crystal  space group  theory  remark  total moment μ_tot [μB per formula unit]
Na7Li  Fm-3m  r²SCAN  -  0.00
NbMnNi2Sb2  P-4m2  r2SCAN+rVV10  -  5.3
B4AsP3  Pmn21  HSE06  -  0.00
RbSnF3  R-3  r2SCAN+rVV10  -  0.00
CsRuSe2  C2/m  r²SCAN  -  0.00
VCr  Cmmm  r²SCAN  -  0.00
TlFe2Se2  C2/m  r²SCAN  -  0.00
Fe2Co3Zn  P-3m1  r²SCAN  another spin order may be lower  9.84
Ti2TaNbCo8  P3m1  LDA  another spin order may be lower  2.31
Li4Mo3O8  C2  r2SCAN+U  -  0.00
NiSn2  Fm-3m  PBEsol  -  0.00
Ca5In2As  I4/mcm  r²SCAN  -  0.00
Ca2MnTeO6  Fm-3m  PBEsol  not the ground state  4.93
WSi2  Cmcm  PBE  -  0.00
Zr2NiRuSi2  Pmc21  r²SCAN  -  0.00
KRh6Ge4  P-6m2  r²SCAN  -  0.00
Sc5Zn4Ga  P4/mmm  r²SCAN  -  0.00
Cs2SrEuSb2  P-4m2  r2SCAN+rVV10  -  0.00
La3Fe  Pnma  r²SCAN  -  0.00
FeNiB2  I-4m2  PBEsol  another spin order may be lower  0.90
Eu3Pd3ZnAs4  Pmmm  r²SCAN  -  0.00
BaSn3  Pm-3m  r²SCAN  -  0.00
VMnCo2  Fm-3m  r²SCAN  -  5.9
ErSeI  Pmmn  r2SCAN+D3(BJ)  not the ground state  3.0
Li2HgIn2  I4/mmm  r2SCAN+rVV10  -  0.00
La23PtAl72  P-6m2  PBEsol  -  0.00
Ce4O4I3Br  P4mm  r2SCAN+rVV10  -  4.00
AgZnGeTe3  P21/c  r²SCAN  -  0.00
cesium tetrafluorobromate (CsBrF4)  P4/mmm  HSE06  -  0.00
VW6O12  R-3  r²SCAN  the magnetic order is undecided  0.00
Rb2NaBF6  Fm-3m  r2SCAN0  -  0.00
Li2CdGe  F-43m  r²SCAN  -  0.00